DFT results

With r2SCAN, we obtain for MnFeW2P4 (space group P-6m2, No. 187) ((2+2) SL) a density of states within about 0.4 eV of the Fermi energy of 0.447 states/eV per atom, a spin polarization near E_F of -37.49 % and a maximum site-projected spin moment of 2.589 μ_B.